First-principles data

LaScGeO5 (C2/c, monoclinic)
functional: rVV10
hole effective mass (harmonic mean over directions): 1.094 mₑ

YScS3 (C2/m)
functional: r2SCAN+D3(BJ)
hole effective mass (harmonic mean over directions): 1.081 mₑ
ω_max(Γ) of the simulation cell: 344.6 cm^-1
mixing energy relative to Sc2S3 and Y2S3 in the P-3m1 structure: 16.79 meV atom⁻¹

GeCl3F3Si (C2/m), at 4 GPa
functional: r2SCAN+rVV10+SOC
hole effective mass (harmonic mean over directions): 1.234 mₑ

LaAlF6 (Fm-3m, cubic)
functional: r²SCAN
remark: doubtful
hole effective mass (harmonic mean over directions): 5.759 mₑ